[HSE06 hybrid DFT] PaPuBr6 (space group C2/m): calculated band gap = 0.6 eV
[WC] MnAu₃, slab model of the (100) surface, about 8 Å thick: calculated band gap = 0.0 eV
[r2SCAN+rVV10] HgS (mercuric sulfide) (space group P4₂/mnm, no. 136): calculated band gap = 0.0 eV [expt.: HgS (red HgS, P3121): band gap = 2.1 eV]
[DFT (PBEsol)] Al2B4As3P3 (space group Cm) (remark: doubtful: it relaxed to a cell whose proportions differ from the given one's by over 8%): calculated band gap = 0.0 eV
[DFT-LDA] Al₃PAs₂ (space group Pmm2, no. 25): calculated band gap = 1.3 eV
[HSE06 hybrid DFT] Ir₃PtAl₄(110) surface (space group P4/mmm, no. 123), 10.3 Å film: calculated band gap = 0.0 eV
[rVV10] Nb₂RuCo₃ (space group R-3m, no. 166), -1.5% biaxial strain in the (0001) plane: calculated band gap = 0.0 eV
[HSE06 hybrid DFT] MnFe₃Nb₈O₂₄ (space group P1, no. 1): calculated band gap = 2.4 eV
[HSE12s] Ta2WMo6 (space group C2/m): calculated band gap = 0.0 eV
[HSE06 hybrid DFT] AgCoZnGa (space group F-43m): calculated band gap = 0.0 eV
[r2SCAN50] Ga₆AsSb₅ (space group Pmm2, no. 25): calculated band gap = 2.8 eV
[HSE06+D3] CsNO₃ (caesium nitrate) (space group Pmmn, no. 59): calculated band gap = 5.3 eV
[r2SCAN+rVV10] FrTbZnSe₃ (space group Cmcm, no. 63) (remark: 4f levels left out): calculated band gap = 2.5 eV
[r2SCAN meta-GGA] NiCu₈Zn₃ (space group Pm, no. 6): calculated band gap = 0.0 eV
[DFT (PBEsol)] CuPO₄ (space group I-4, no. 82), on the lattice of CuAsO4: calculated band gap = 0.1 eV
[r2SCAN meta-GGA] CaRu₄Sn₆ (space group I-42m, no. 121): calculated band gap = 0.0 eV